Simulation summary

DFT-r2SCAN predicts that tetragonal BaGaN [P4/nmm] has a magnetic moment of 0.00 μB/formula unit. rMS-RPBEl predicts that MnN2Se2 [P-3m1] (remark: another spin order may be lower) has a total spin moment of 2.89 μB per formula unit. DFT-r2SCAN gives SrBi2SnS5 [P3m1] a net moment per formula unit of 0.00 μB. DFT-PBEsol gives orthorhombic In5MnPt6 [Immm] (remark: another spin order may be lower) a total spin moment of 4.16 μB per formula unit.